CaAg$_2$Rb$_3$F$_9$ (P-3m1) | r2SCAN | basal-plane hole effective mass 1.9 m0 | hole effective mass along the c axis 13 m0
Ga4TiO8 (C2/m), (001) surface, ending in O over Ga | r2SCAN | surface energy γ 1.3 J/m²
La6AgAl (I4/mmm) | r2SCAN | C$_{abs}$/V of a small sphere in water (400–700 nm) 16 μm²/μm³ | C$_{abs}$/V of a small sphere in water (700–1350 nm) 3.4 μm²/μm³
InB2 (P6/mmm) | PBEsol | mass density 6.555 g/cm3 | mean nearest-neighbour distance 2.112 Å | unit-cell parameter a 3.128 Å | c-axis lattice parameter 4.078 Å | avg. distance from In to its 12 NNs 2.724 Å
Ca$_2$GeSe$_3$ (P-3m1) | DSH | calculated smallest valence-to-conduction band gap at the same k-point 2.359 eV
NaICl$_2$ (P6$_3$/mmc) | HSE06 | calculated energy band gap 2.6 eV
In$_6$MgSr (P4/mmm) | r2SCAN | ε$_2$ at 0.5 eV excluding the intraband (Drude) term 70 | ε$_2$ at 0.75 eV excluding the intraband (Drude) term 55 | ε$_2$ at 1 eV excluding the intraband (Drude) term 42 | ε$_2$ at 1.25 eV excluding the intraband (Drude) term 41 | ε$_2$ at 1.5 eV excluding the intraband (Drude) term 37 | ε$_2$ at 2 eV excluding the intraband (Drude) term 23
gamma-CuI (F-43m) | SOGGA | calculated smallest valence-to-conduction band gap at the same k-point 1.218 eV [experiment: band gap 3.06 eV (sphalerite, 298 K)]
Mg2IrGa3 (P63/mmc) | r2SCAN | Fermi-level DOS projected onto Ir 5d orbitals (per eV per Ir atom) 0.48 | Fermi-level DOS projected onto Ga 4s orbitals (per eV per Ga atom) 0.055 | Fermi-level DOS projected onto Ga 4p orbitals (per eV per Ga atom) 0.37
NpAgTl$_2$Cl$_8$ (P2/m) | r2SCAN+U | NN Ag–Cl separation 2.39 Å | NN Np–Cl separation 2.61 Å | NN Tl–Cl separation 3.06 Å
AgPd$_2$Y$_5$ (Fmmm), neutral point defect Vac$_{Pd}$, 32-site supercell | PBEsol | density of states within about 0.4 eV of the Fermi energy 1.158 states/eV per atom
AlTa$_3$B$_8$ (P6/mmm) | r2SCAN | G 166 GPa | Young's modulus 411 GPa | Poisson's ratio 0.24 | mass density 10.1 g/cm3 | bulk modulus 264 GPa | A^U 0.80
Zn$_5$Cu$_7$Ba (Imm2) | r2SCAN | zz component of the Ba electric-field-gradient tensor in its principal axis system 7.93 ×10²¹ V/m² | EFG asymmetry (Ba) 0.18 | unsigned quadrupole coupling constant (QCC) of Ba 45.2 MHz | highest pure quadrupole resonance frequency of barium 22.7 MHz
Zr2RuCu (P4/mmm) | r2SCAN | real part of the dielectric constant at a wavelength of 633 nm -0.40 | ε$_2$ at 633 nm 22
Ti$_3$C$_2$As (P6$_3$/mmc) | r2SCAN | magnetic moment 0.0 Bohr magnetons per atom
Ge$_4$SnTe$_5$ (R-3m) | PBEsol (remark: without LO-TO splitting) | top zone-centre optical mode 160 cm⁻¹
MnTiTe$_4$ (P-3m1), external pressure of 0.5 GPa | r2SCAN+rVV10 | minimum optical phonon frequency ω$_{min}$ at the Γ point (imaginary modes negative) 23.99 cm⁻¹
face-centered cubic Al(100) on cubic CoCr$_2$O$_4$(110) | r2SCAN+rVV10 | d$_{min}$ (film–substrate) 1.77 Å | interface dipole barrier -0.01 eV
WMoU$_2$B$_8$ (Amm2) | PBEsol+SOC | density of states within about 0.4 eV of the Fermi energy 0.805 states/eV per atom | maximum absolute local orbital moment 0.356 Bohr magnetons
OsHg$_2$F$_8$ (P-1) | r2SCAN | electron DOS mass m$_{de}$ 1.5 m0 | effective conduction band density of states (300 K) 4.7e+19 cm⁻³ | energy distance to the next-lowest conduction band with the same spin orientation 0.60 eV | effective mass of holes 4.3 m0 | hole DOS effective mass 7.8 m0 | N$_v$ at 300 K 5.5e+20 cm⁻³
ScTl$_3$K$_4$O$_8$ (R-3m) | r2SCAN | NN Sc–O separation 2.19 Å | NN Tl–O separation 2.29 Å | NN K–O separation 2.69 Å
HT-AlLiK$_2$F$_6$ | r2SCAN | avg. Bader charge (K) 0.90 e | avg. Bader charge (Li) 0.92 e | avg. Bader charge (Al) 2.63 e | avg. Bader charge (F) -0.89 e
Co$_5$Y (P6/mmm) | r2SCAN | avg. Bader charge (Y) 1.67 e | avg. Bader charge (Co) -0.33 e
AuZnF$_6$ (P2$_1$/c) | r2SCAN | stiffness matrix element C$_{46}$ 1.5 GPa